[HSE06] SrHgSi (P63/mmc): unit cell volume (6 atoms) = 157.8 Å³
[PBEsol] WAl (P4/mmm): volume of the unit cell (Z = 1) = 30.27 Å³
[r²SCAN-L] Ag3Sn (P63/mmc): cell volume V = 154.6 Å³, number of atoms in the cell = 8
[HSEsol] orthorhombic In32PoSe32S15 (Imm2, orthorhombic): cell volume V = 5291 Å³, number of atoms in the cell = 160